DFT results

| Crystal | Symmetry | Functional | Remark | Result |
|---|---|---|---|---|
| O₂₅W₈ | No. 81 | DFT-r2SCAN | the magnetic order is undecided | M_tot per f.u. 1.00 μ_B |
| CoGaLa₂O₆ | No. 148 | DFT-PBEsol | - | magnetic moment 0.00 μB per formula unit |